Calculated properties

At the PBEsol level, MoPdSe4 (space group P21/c) (remark: doubtful: the cell and its end members may not have kept one structure) shows a ΔH_mix relative to PdSe2 (Pbca) and MoSe2 (Pbca) of -93.36 meV per atom.
At the r2SCAN level, AgCuAu2Sn2 (space group Immm) (uniaxially strained by +2% along [100]) shows an atomic volume of 19.3 Å3/atom.
At the r2SCAN level, stannic sulfite (Sn(SO3)2) (space group P2_1/c) shows a formation energy relative to the convex hull of 53 meV per atom, an E_coh per atom of 4.25 eV/atom, a ρ of 3.59 g/cm³ and a formation energy E_f calculated with spin–orbit coupling (SOC) of -1.333 eV/atom.
According to r²SCAN+rVV10, In4BiTe2 (space group I4_1/amd) has an In 5s orbital occupancy per atom of 1.5, a band center ε_5s − E_F of occupied In states of -4.46 eV, an In 5p orbital occupancy per atom of 1.5, a Bi 6s orbital occupancy per atom of 1.7, a band center ε_6s − E_F of occupied Bi states of -10.80 eV and a Bi 6p orbital occupancy per atom of 3.2.